Calculated properties

Formula; Space group; Case; Functional; Remark; Result
CaSnS2; P21/m; conduction electrons; r2SCAN with spin–orbit coupling; The undoped crystal's own electrons and holes change the coefficient by 10 μV/K or more up to 10¹⁸ per cm³ at 900 K, and the second set's often at heavier doping and lower temperature too. Those values hang on the gap, and on giving electrons and holes the same relaxation time. r2SCAN usually makes a gap too narrow. HSE06 gives these bands a gap of 0.81 eV; "thermoelectric power at 300 K and a carrier density of 1e+18 cm⁻³ -314 μV K⁻¹; thermoelectric power at 300 K and a carrier density of 1e+19 cm⁻³ -140 μV K⁻¹; thermoelectric power at 300 K and a carrier density of 1e+20 cm⁻³ -46 μV K⁻¹"
TaPd2Pt; I4/mmm; -; r2SCAN; -; "elastic shear modulus 98 GPa; elastic modulus (E) 259 GPa"
Ca4FeNi2C5; C2/m; -; PBEsol; not the ground state; incompressibility 84 GPa
CdZn2Te3; Cc; Li on the Cd site (LiCd), in the growth that favours it most; r2SCAN+rVV10 with HSE06 band edges; -; defect formation energy at mid-gap -0.06 eV
ScSb2; Pnma; -; r2SCAN; -; "C44 39.6 GPa; C55 26.7 GPa; C66 48.3 GPa"
HfZrCu; Cmcm; -; r2SCAN; -; "real part of the relative permittivity at 633 nm 0.19; imaginary dielectric function ε2(633 nm) 21"
Pd2Fe7; P-31m; -; HSEsol; doubtful: the cells may be in different spin or electronic states, so their differences needn't come from the stated change; volume 12.9 A^3/atom
Hf3GeO8; I-42m; -; r2SCAN; signs depend on the cell's orientation; "piezoelectric strain constant d14 165 pC/N; piezoelectric strain constant d36 7.5 pC/N"
ThRhSi3; I4mm; -; r2SCAN; -; density of states at the Fermi energy including spin-orbit interaction 0.31 per eV per atom
Li2MgCd3Sc2Te8; C2; -; PBEsol; -; "average distance from Cd to its 4 nearest neighbors 2.820 Å; average distance from Mg to its 4 nearest neighbors 2.793 Å"
CeGa2Al2 (112) surface; I4/mmm; -; r2SCAN; -; surface energy per unit area 0.82 J m⁻²
tetragonal FeTe; -; -; revPBE; in its own antiferromagnetic order; net magnetic moment μ 0.00 μ_B/atom
Sr2Pt4GeSi3; P-4m2; -; r2SCAN; -; "n(Si 3p) per atom summed over filled states 3.0; silicon 3p band centre (filled states only, Fermi level at zero) -3.83 eV"
TlCaGeBr5; C2/c; -; r2SCAN+rVV10; -; E_f -1.26 eV/atom
cubic InAs(110)/monoclinic Y2Si2O7(110) stack; -; -; r2SCAN+rVV10; -; "W_sep 0.476 J m⁻²; minimum interfacial distance 2.24 Å; dipole-induced potential shift at the interface 0.494 eV"
CsCl-type MgRh; Pm-3m; (210) surface; r2SCAN; -; E_vac − EF 3.93 eV
Zr2NiAl3; P63/mmc; -; r2SCAN; -; "absorption cross section per unit volume of a small sphere in water from 400 to 700 nm 14 μm²/μm³; absorption cross section per unit volume of a small sphere in water from 700 to 1350 nm 5.4 μm²/μm³"
Nd4GaTe3; P2/c; -; r2SCAN+rVV10; 4f levels left out; theoretical band gap 0.00 eV
Ag2InSbO6; Pn-3; -; r2SCAN+rVV10; -; "ρ 7.58 g cm⁻³; signed distance to the hull of all other phases (positive above) 38 meV per atom; cohesive energy per atom 4.00 eV/atom; density of states at the Fermi level 0.54 per eV per atom"
Cu2Ga2SSe3; P1; -; PBEsol; doubtful: the gap is so narrow that the bands may be inverted; average electron effective mass 0.05 m_e
Sr2GaTeSe5; Cmc21; -; r2SCAN+rVV10; -; "plasma energy ħω_p 2.03 eV; r.m.s. Fermi speed 7.59 ×10⁵ m/s; λ × ρ0 97.1 ×10⁻¹⁶ Ω m²; lowest plasma frequency ωp 0.23 eV; Drude plasma energy (maximum over directions) 3.48 eV; resistivity × MFP along the best axis 34.2 ×10⁻¹⁶ Ω m²"
Ti2AlCu; P4/mmm; on the lattice of Ti2AlAg; MACE-MPA-0 (machine-learned potential); -; wavenumber of the lowest-lying optical phonon at the Brillouin zone centre (negative if imaginary) 118.7 1/cm
BeZn3S4; R3m; +0.8% uniaxial strain along [1-100]; PBEsol; -; "strain energy 0.362 meV per atom; uniaxial stress (tension positive) 0.808 GPa"
CoPd5Ge2Si; Amm2; -; a learned potential, harmonic, on a structure that the potential relaxed and DFT didn't; -; "lowest zone-center optical phonon frequency (MLIP, imaginary shown as negative) 72 1/cm; maximum phonon frequency at Γ from a machine-learned interatomic potential (no NAC) 377 1/cm; lowest phonon frequency at cell-doubling wavevectors from a machine-learning potential (negative if imaginary) -50 1/cm; largest imaginary phonon frequency from a machine-learning potential (given as negative, 0 if none) -50 1/cm; phonon ω_max (MLIP) 433 1/cm"
C14H14MnN2O5S2; C2/c; -; r2SCAN+rVV10 shifted to the HSE06 gap; -; "direct absorption onset at α = 1 μm⁻¹ 3.62 eV; theoretical excess of the optical onset over the energy gap 0.29 eV; direct absorption onset at α = 10 μm⁻¹ 5.08 eV; α at 589 nm (direct transitions only) 0.00 per μm; ideal solar cell efficiency for a 0.5 μm thick absorber with direct absorption only 0.7 %"
Zr6CO; P-31c; -; r2SCAN; -; "absorptive part of the interband relative permittivity at 0.5 eV 68; absorptive part of the interband relative permittivity at 0.75 eV 40; absorptive part of the interband relative permittivity at 1 eV 32; absorptive part of the interband relative permittivity at 1.25 eV 26; absorptive part of the interband relative permittivity at 1.5 eV 22; absorptive part of the interband relative permittivity at 2 eV 23"
BaAu2ZnIn; I-4m2; -; r2SCAN; metallic, and in good metals electrons carry most of the heat; "electronic thermal conductivity LσT at 300 K (Wiedemann–Franz) 26 W m-1 K-1; ratio of bulk modulus to shear modulus 4.44; vl 2.89 km/s; S-wave velocity VS 1.20 km/s; Debye velocity 1.36 km/s; Debye temperature θD 139 K; amorphous limit of the lattice thermal conductivity 0.35 W m-1 K-1"
ScTaRu; I4/mmm; -; r2SCAN; -; "absorptive part of the interband relative permittivity at 0.5 eV 28; absorptive part of the interband relative permittivity at 0.75 eV 23; absorptive part of the interband relative permittivity at 1 eV 30; absorptive part of the interband relative permittivity at 1.25 eV 26; absorptive part of the interband relative permittivity at 1.5 eV 28; absorptive part of the interband relative permittivity at 2 eV 24"
cubic Ir(111) on top of rhombohedral BaGeF6(11-20); -; -; r2SCAN+rVV10 with HSE06 band edges; this method failed a lab check: a barrier's change between two metals on one substrate; "n-type Schottky barrier 2.81 eV; p-type Schottky barrier 5.75 eV"
MgHg4Se5; I-4m2; interstitial H; the study of a defect in HSE06 (with r2SCAN+rVV10's lattice and size correction); -; HSE06 formation energy of H_i⁺ at the VBM (H2 gas reference) 0.47 eV
Mg2Pd8Zn; P4/mmm; -; r2SCAN; -; "Mg-site Vzz -0.07 ×10²¹ V/m²; EFG asymmetry parameter η at the Mg site 0.00; magnitude of the Mg quadrupole coupling constant 0.317 MHz; highest Mg NQR frequency 0.095 MHz; Zn-site Vzz -1.69 ×10²¹ V/m²; EFG asymmetry parameter η at the Zn site 0.00"
CsFeCl4 (001) surface; Pnma; Cl-terminated, with Cl and CsCl2 beneath, from the bulk band edges; HSE06; -; CBM depth below vacuum 4.80 eV